We ran DFT-r2SCAN on a (001) slab of Os2BaSi2 [Pnma, no. 62] and found that its electron work function is 3.04 eV.
We ran DFT-PBEsol on a (10-10) slab of RuPdF6 [R-3, no. 148] (4.3 Å thick film) and found that its electron work function is 7.20 eV.